Q: What does r2SCAN give for YNi2Ga2 (I4/mmm)?
A: The Y 4d electron count per atom (filled states) is 2.1, the occupied Y 4d band center relative to the Fermi level is -2.46 eV, the Ni 3d electron count per atom (filled states) is 8.9, the occupied Ni 3d band center relative to the Fermi level is -1.98 eV, the Ga 4s electron count per atom (filled states) is 1.1 and the occupied Ga 4s band center relative to the Fermi level is -6.85 eV.

Q: What does r2SCAN give for Nb$_{6}$IrSb (Pm$\bar{3}$, No. 200)?
A: The Nb 4d electron count per atom (filled states) is 4.3, the occupied Nb 4d band center relative to the Fermi level is -2.29 eV, the Ir 5d electron count per atom (filled states) is 7.7, the occupied Ir 5d band center relative to the Fermi level is -3.44 eV, the Sb 5s electron count per atom (filled states) is 1.3 and the occupied Sb 5s band center relative to the Fermi level is -11.07 eV.

Task: estimate the r2SCAN result for Ho$_{2}$SiO$_{4}$S (Pbcm, No. 57) (at 600 K).
Answer: frequency below which phonons contribute 50% of κ$_{L}$ in 100 nm grains 71 cm-1 and frequency below which phonons contribute 90% of κ$_{L}$ in 100 nm grains 342 cm-1

Q: What does r2SCAN give for MgSe (R3m) (+1.6% uniaxial strain along [1-100], other dimensions held)?
A: The E(ε) − E(0) is 1.538 meV per atom and the tension-positive uniaxial stress is 1.204 GPa.